{"compound": "Ga2InAs3(1 0 0)", "space_group": "C2", "system": "18.4 Å thick film", "method": "DFT-PBEsol", "CBM depth below vacuum [eV]": 4.27}
{"compound": "SrLaON", "space_group": "R3m", "method": "DFT-r2SCAN", "formation energy relative to the convex hull [meV per atom]": 29, "energy of cohesion [eV per atom]": 5.56, "theoretical density [g/cc]": 5.87}
{"compound": "BaCaSi", "space_group": "Pnma", "system": "(001) surface, ending in Ba over Si", "method": "DFT-r2SCAN", "vertical relaxation of surface barium (negative towards the centre of the slab) [Å]": 0.17}
{"compound": "Pt4GdLi", "space_group": "F-43m", "method": "DFT-r2SCAN", "abs. cross section per particle volume (small sphere in water, 400–700 nm) [μm²/μm³]": 17, "abs. cross section per particle volume (small sphere in water, 700–1350 nm) [μm²/μm³]": 4.2}
{"compound": "wurtzite gallium mononitride", "system": "defect pair of substitutional Cd on the Ga site and substitutional Al on the Ga site", "method": "DFT-HSE06", "net spin magnetic moment ms at defect charge 0 [Bohr magnetons]": 1, "net spin magnetic moment ms at defect charge -1 [Bohr magnetons]": 0}
{"compound": "CoFe3Ac2Si4", "space_group": "P-4m2", "method": "DFT-r2SCAN", "D(EF) with spin-orbit interaction [per eV per atom]": 0.52}
{"compound": "Co9TbSi2", "space_group": "I41/amd", "method": "DFT-r2SCAN", "remark": "4f moments left out", "slope of ln(magnetic moment) vs. ln(volume)": 1.18, "bulk modulus [GPa]": 150}
{"compound": "Al2Fe3V", "space_group": "Cmmm", "method": "DFT-r2SCAN", "ρλ along the worst axis [×10⁻¹⁶ Ω m²]": 55.4}
{"compound": "Sn4Pt3Ir", "space_group": "P2/m", "method": "DFT-r2SCAN", "occupation n_5p per Sn atom": 2.5, "Sn 5p-band center vs. EF (occupied states) [eV]": -3.85}
{"compound": "ScYLa2S6", "space_group": "P21/c", "system": "at T = 300 K", "method": "DFT-r2SCAN", "κL [W/mK]": 1.7, "lattice thermal conductivity κ_pure of isotopically pure material [W/mK]": 1.7, "lattice thermal conductivity at a crystallite size of 100 nm [W/mK]": 1.3, "lattice thermal diffusivity αL [mm²/s]": 1.1, "isochoric volumetric heat capacity [MJ/(m³ K)]": 1.59, "anharmonic phonon line width in % of frequency (heat-capacity-weighted average)": 2.5}
{"compound": "Ca3SrBr8", "space_group": "R-3m", "method": "r2SCAN+rVV10", "effective mass of electrons [m0]": 0.84}
{"compound": "KMgZnBO3Br2", "space_group": "R3", "method": "DFT-PBEsol", "average electronic part of the relative permittivity": 2.563, "isotropically averaged refractive index n(λ → ∞)": 1.601, "birefringence (ne − no)": 0.017}
{"compound": "HfAl4C4", "space_group": "P-3m1", "method": "PBEsol + SOC", "plasma frequency [eV]": 2.1, "root-mean-square Fermi velocity [×10⁶ m/s]": 0.35, "density of states at the Fermi level for both spins [per eV per atom]": 0.15, "λ": 0.22, "λtr": 0.29, "λtr-weighted median phonon energy [meV]": 46}
{"compound": "Ta3W6NbCo2", "space_group": "Immm", "method": "DFT-r2SCAN", "lowest optical phonon frequency at Γ (imaginary shown as negative) [1/cm]": 117.5}
{"compound": "RhZrHf2", "space_group": "P4/mmm", "method": "DFT-r2SCAN", "absorptive part of the interband relative permittivity at 3 eV": 11, "absorptive part of the interband relative permittivity at 5 eV": 10}
{"compound": "Pa2BiRb3O9", "space_group": "P-3m1", "method": "DFT-r2SCAN", "basal-plane hole effective mass [m0]": 1.5, "hole effective mass along c [m0]": 1.1}